Crystal & Theory & Remark & Result \\
\hline
tungsten mononitride (10$\bar{1}$0) grown on holmium arsenide (100) & r2SCAN+rVV10 & - & work of separation 0.98 J/m2; shortest film–substrate distance 2.63 Å; contact potential V$_{c}$ 1.01 eV \\
palladium disulfide (001) grown on tungsten trioxide (001) & r2SCAN+rVV10 & - & work of separation 0.31 J/m2; shortest film–substrate distance 2.72 Å; interface dipole potential -1.34 eV \\
potassium hydride (100) grown on copper indium diselenide (110) & r2SCAN+rVV10 & - & work of separation 0.612 J/m2; shortest film–substrate distance 1.80 Å; interface dipole potential -2.66 eV \\
molybdenum monocarbide (11$\bar{2}$0) grown on CaMgC$_{2}$O$_{6}$(10$\bar{1}$1) & r2SCAN+rVV10 & this method failed a lab check: work of separation & work of separation 0.82 J/m2 \\